Ba2NdIrO6 (Fm-3m) / DFT-r2SCAN / highest NQR transition frequency for O: 1.11 MHz